Simulation summary

Sr2V0.25Ti0.75O4 [I4/mmm], random alloy by r2SCAN+U -> V/N 13.6 Å3/atom
WS2 on Bi2Te3 by r2SCAN+rVV10 with HSE06 band edges -> CBM of WS2 relative to Bi2Te3 1.22 eV
C8H14N2O9Sr [C2/c] by r2SCAN+rVV10 -> shear modulus G 8.4 GPa, Young's modulus of elasticity 23.0 GPa, lateral contraction ratio ν 0.36, crystal density 2.01 g/cm3, modulus of hydrostatic compression 25.3 GPa, universal anisotropy index (5G_V/GR + KV/KR − 6) 3.9
Sr2ZnBiSb [Cmc2_1] by r2SCAN+rVV10 -> zinc 3d occupation number per atom 10, Zn 3d-band center vs. VBM (occupied states) -7.40 eV, bismuth 6s occupation number per atom 1.8, Bi 6s-band center vs. VBM (occupied states) -10.54 eV, bismuth 6p occupation number per atom 4.8, Bi 6p-band center vs. VBM (occupied states) -1.76 eV
MgBe3Te4 [Pmn21], temperature: 300, carriers: holes, doping: 19 by DFT (r2SCAN) -> AMSET p-type PF_best/PF_worst at 300 K and the optimal doping for the best axis 1.2, ZT_max (p-type, T = 300 K, κph assumed) 0.21, hole deformation potential 2.3 eV, high-frequency dielectric constant ε∞ used in the AMSET calculation 6.4
monoclinic Y2Si2O7(010) covered by cubic RuAl(100) by r2SCAN+rVV10 -> minimum interfacial distance 2.07 Å, potential step due to the interface dipole 1.95 eV
TiNbRu2 [P4/mmm], applied [100]–[001] shear of +2.4% by HSE12 -> frequency of the lowest Γ-point optical mode (negative values denote imaginary frequencies) 139.1 cm-1
In4NSbPAs [Cm], [010] axis strained uniaxially by +1.5% by DFT (r2SCAN) -> frequency of the lowest Γ-point optical mode (negative values denote imaginary frequencies) 41.63 cm-1
LiScIn2Cl6 [Fm-3m] by r2SCAN+rVV10 -> formation energy relative to the convex hull 5 meV per atom, cohesive energy Ec 3.74 eV/atom, crystal density 3.36 g/cm3
KCu3O2 [P2] by DFT (PBEsol) -> Debye temperature (elastic) 206.2 K
PdNi2Si2 [I4/mmm], pressure: 6 GPa by DFT (r2SCAN) -> calculated band gap Eg 0.00 eV
NbWNi2Rh2 [Imm2] by hybrid DFT (HSE06) -> calculated band gap Eg 0.00 eV